Task: estimate the r2SCAN+rVV10 shifted to the HSE06 gap result for monoclinic Cu(NH3)2Br (C2/c).
Answer: static refractive index n(0) 1.77, optical dielectric constant 3.12, index of refraction n for 589 nm light 1.81, Δn(λ → ∞) 0.171, 589 nm birefringence 0.205 and V-number 26